DFT results

According to DFT (r2SCAN), perovskite KMgF3 (space group Pm-3m) has an isochoric molar heat capacity at 50 K of 17.0 J/(mol K), an isochoric molar heat capacity at 100 K of 52.5 J/(mol K), an isochoric molar heat capacity at 200 K of 91.5 J/(mol K), an isochoric molar heat capacity at 298 K of 107.0 J/(mol K), an isochoric molar heat capacity at 600 K of 119.5 J/(mol K) and an isochoric molar heat capacity at 1000 K of 123.0 J/(mol K). At the DFT (r2SCAN) level, Li2B10H10 (space group P6_422) shows an isochoric molar heat capacity at 50 K of 24 J/(mol K), an isochoric molar heat capacity at 100 K of 59 J/(mol K), an isochoric molar heat capacity at 200 K of 132 J/(mol K), an isochoric molar heat capacity at 298 K of 216 J/(mol K), an isochoric molar heat capacity at 600 K of 372 J/(mol K) and an isochoric molar heat capacity at 1000 K of 453 J/(mol K).